Crystal	Symmetry	experiment	Functional	Result
ZrIrRhNi	Pmmm	-	HSEsol	calculated energy gap 0.0 eV
diarsenic trisulfide	Pnma	As2S3 (orpiment, P21/c): density 3.49 g/cm³ (from X-ray cell); As2S3 (phase not stated): smallest direct gap 2.9 eV (single crystal, optical absorption and reflectivity)	HSE06+D3	calculated direct gap Eg^dir 1.88 eV; volumetric mass density 4.02 g cm⁻³; E_hull (compound itself excluded from the hull) 36 meV/atom